DFT results

compound, space group, system, theory, remark, me* [m0]
aluminum(III) oxide, "R3m, No. 160", -, r2SCAN, -, 0.39
SrZrAsPO8, "Cm, No. 8", -, rMGGAC, doubtful, 1.55
K4IClBr2, "I-4, No. 82", -, HSE06, -, 0.49
TlPtH2Cl8, "C2/m, No. 12", -, r2SCAN+rVV10, -, 9.80
AlGaV2O8, "Cm, No. 8", -, r2SCAN-L, doubtful, 2.26
C6H12F6O8S4Sr, C2/c, -, r2SCAN+rVV10, -, 23.00
Cd2MgSe2Te, "P3m1, No. 156", -, HSE06, -, 0.14
Al2SSe2, I41md, at 4 GPa, GLLB-SC, -, 0.39
SO3, Ama2, -, r2SCAN+rVV10, -, 0.80
barium gallate, "P6322, No. 182", -, r2SCAN, -, 0.39
Cd3Zn2Te4Se, Cm, at 3 GPa, PBEsol, -, 0.07
LiCuInAlS4, "I-4, No. 82", -, PBEsol, -, 0.24
PbMgSeTe, "P63mc, No. 186", -, r2SCAN, doubtful, 0.36
Tl4Pu3TiS8, "R-3m, No. 166", -, r2SCAN+rVV10, -, 9.50
NbVCo2Ge2, "Pm, No. 6", -, r2SCAN, -, 0.50
SrGaOsO5, "C2/c, No. 15", -, r2SCAN, -, 1.70
Pb2CdS3, "Imm2, No. 44", -, r2SCAN+rVV10, -, 0.23
magnesium manganese(III) oxide, "Imma, No. 74", -, r2SCAN+U, -, 1.50
YIn2SbTe6, "Pm, No. 6", -, r2SCAN+rVV10, -, 0.49
carbon dioxide, "R-3c, No. 167", at p = 2 GPa, r2SCAN+D3(BJ), -, 0.72
C14H16N2S6, "P-1, No. 2", at p = 4 GPa, HSE06+D3(BJ), -, 1.31
LiBeH3, "P-1, No. 2", -, r2SCAN, -, 0.88
strontium metavanadate, "C2/m, No. 12", -, r2SCAN, -, 12.00
Ba2ZnSi2S7, "C2/c, No. 15", -, r2SCAN+rVV10, -, 0.61
InSiCN, "P3m1, No. 156", -, MVS, -, 0.25
K2Cu2MnCl6, "C2/m, No. 12", -, r2SCAN+U+rVV10, -, 0.52
UBr2Cl, "Cmcm, No. 63", -, r2SCAN+rVV10, -, 0.63
CaSiO3, C2/c, -, r2SCAN, -, 0.48
Rb2HfCl2I4, "C2/m, No. 12", -, HSEsol, doubtful, 1.13
CsIn7S9, "Pmmn, No. 59", -, r2SCAN+rVV10, -, 0.35
Ba2BiO4, "C2, No. 5", -, r2SCAN, -, 0.42
SrSnSe2, R-3m, -, r2SCAN+rVV10, -, 0.27